Computed values

CsTaSe3 (Pnma) by r²SCAN+rVV10 => net moment 0.00 μB/formula unit
KSbTe2 (No. 227) by r²SCAN+rVV10 => net moment 0.00 μB/formula unit
VO2F (Cc) by DFT (r2SCAN) => net moment 0.00 μB/formula unit
Co2PdBi2 (No. 139) by DFT (r2SCAN) => net moment 3.47 μB/formula unit
Ti4NiAg2 (No. 139) by DFT (r2SCAN) (remark: the magnetic order is undecided) => net moment 0.00 μB/formula unit
4H-SrMnO3 (P63/mmc) by WC (remark: not the ground state) => net moment 3.0 μB/formula unit
cubic LaFeO3 (No. 221) by RPBE (remark: another spin order may be lower) => net moment 3.14 μB/formula unit
La27RuIr17 (No. 1) by DFT (r2SCAN) (remark: the magnetic order is undecided) => net moment 1.14 μB/formula unit
Fe3Si2 (No. 166) by DFT (r2SCAN) => net moment 0.00 μB/formula unit
TaMnNi6 (P4/mmm) by DFT-PBEsol => net moment 4.28 μB/formula unit
rhombohedral Bi2Te3 (R-3m) by DFT (r2SCAN) => net moment 0.00 μB/formula unit
KFeSe2 (No. 15) by DFT-PBE (remark: not the ground state) => net moment 2.91 μB/formula unit
BaBeTiO4 (No. 173) by DFT (r2SCAN) => net moment 0.00 μB/formula unit
La3RuTl (No. 221) by DFT (r2SCAN) => net moment 0.00 μB/formula unit
Ti3NbO8 (No. 10) by r²SCAN+U => net moment 0.53 μB/formula unit
Ca3CdO4 (No. 139) by DFT (r2SCAN) => net moment 0.00 μB/formula unit